HSE06 with spin–orbit coupling predicts that holes in La3SbO3 in No. 12 has a largest ratio of power factor to scattering time at room temperature of 22 ×10¹⁰ W/(m K² s), a largest ratio of power factor to scattering time at 600 K of 49 ×10¹⁰ W/(m K² s) and a largest ratio of power factor to scattering time at 900 K of 66 ×10¹⁰ W/(m K² s).
r²SCAN with spin–orbit coupling predicts that conduction-band electrons in Er2O2Se in No. 164 has a maximum S²σ/τ at room temperature for abs(S) ≥ 100 μV/K of 7.6 ×10¹⁰ W/(m K² s).
HSE06 with spin–orbit coupling predicts that conduction-band electrons in AlPS4 in No. 16 has a largest ratio of power factor to scattering time at room temperature of 12 ×10¹⁰ W/(m K² s), a largest ratio of power factor to scattering time at 600 K of 22 ×10¹⁰ W/(m K² s) and a largest ratio of power factor to scattering time at 900 K of 26 ×10¹⁰ W/(m K² s).
r²SCAN with spin–orbit coupling predicts that conduction-band electrons in Li2Cs2GeO4 in No. 2 has a largest ratio of power factor to scattering time at room temperature of 2.7 ×10¹⁰ W/(m K² s), a largest ratio of power factor to scattering time at 600 K of 7.3 ×10¹⁰ W/(m K² s) and a largest ratio of power factor to scattering time at 900 K of 13 ×10¹⁰ W/(m K² s).
HSE06 with spin–orbit coupling gives holes in V2CaK2O7 in No. 2 (remark: The holes are so heavy that they may hop rather than move in bands, which the calculation assumes) a largest ratio of power factor to scattering time at room temperature of 5.0 ×10¹⁰ W/(m K² s), a largest ratio of power factor to scattering time at 600 K of 5.7 ×10¹⁰ W/(m K² s) and a largest ratio of power factor to scattering time at 900 K of 5.5 ×10¹⁰ W/(m K² s).
r²SCAN with spin–orbit coupling predicts that holes in AlGa2Sb3 in No. 119 (remark: The undoped crystal's own electrons and holes change the coefficient by 10 μV/K or more up to 10¹⁹ per cm³ at 900 K, and the second set's often at heavier doping and lower temperature too. Those values hang on the gap, and on giving electrons and holes the same relaxation time. r2SCAN usually makes a gap too narrow. HSE06 gives these bands a gap of 0.96 eV) has a largest ratio of power factor to scattering time at 600 K of 17 ×10¹⁰ W/(m K² s) and a largest ratio of power factor to scattering time at 900 K of 35 ×10¹⁰ W/(m K² s).
HSE06 with spin–orbit coupling predicts that conduction-band electrons in ZnNaP in No. 129 has a largest ratio of power factor to scattering time at room temperature of 16 ×10¹⁰ W/(m K² s), a largest ratio of power factor to scattering time at 600 K of 53 ×10¹⁰ W/(m K² s) and a largest ratio of power factor to scattering time at 900 K of 100 ×10¹⁰ W/(m K² s).
HSE06 with spin–orbit coupling gives conduction-band electrons in BeSrF4 in No. 14 a largest ratio of power factor to scattering time at 600 K of 8.6 ×10¹⁰ W/(m K² s) and a largest ratio of power factor to scattering time at 900 K of 16 ×10¹⁰ W/(m K² s).
r²SCAN with spin–orbit coupling predicts that holes in Ti2Sn3O10 in Cmm2 has a largest ratio of power factor to scattering time at room temperature of 3.6 ×10¹⁰ W/(m K² s), a largest ratio of power factor to scattering time at 600 K of 8.6 ×10¹⁰ W/(m K² s) and a largest ratio of power factor to scattering time at 900 K of 15 ×10¹⁰ W/(m K² s).
r²SCAN with spin–orbit coupling gives holes in metamunirite (VNaO3) (remark: The holes are so heavy that they may hop rather than move in bands, which the calculation assumes) a largest ratio of power factor to scattering time at room temperature of 17 ×10¹⁰ W/(m K² s), a largest ratio of power factor to scattering time at 600 K of 20 ×10¹⁰ W/(m K² s) and a largest ratio of power factor to scattering time at 900 K of 22 ×10¹⁰ W/(m K² s).
HSE06 with spin–orbit coupling predicts that holes in Cd2OSe in No. 122 has a largest ratio of power factor to scattering time at room temperature of 8.2 ×10¹⁰ W/(m K² s), a largest ratio of power factor to scattering time at 600 K of 21 ×10¹⁰ W/(m K² s) and a largest ratio of power factor to scattering time at 900 K of 31 ×10¹⁰ W/(m K² s).
r²SCAN with spin–orbit coupling predicts that electrons in LuAuSi in P-6m2 (remark: The undoped crystal's own electrons and holes change the coefficient by 10 μV/K or more up to 10²¹ per cm³ at 300 K, up to 10²¹ at 600 K and up to 10²¹ at 900 K, and the second set's often at heavier doping and lower temperature too. Those values hang on the overlap, and on giving electrons and holes the same relaxation time. r2SCAN can close a real gap. HSE06 gives these bands no gap) has a largest ratio of power factor to scattering time at room temperature of 3.5 ×10¹⁰ W/(m K² s), a largest ratio of power factor to scattering time at 600 K of 10 ×10¹⁰ W/(m K² s) and a largest ratio of power factor to scattering time at 900 K of 15 ×10¹⁰ W/(m K² s).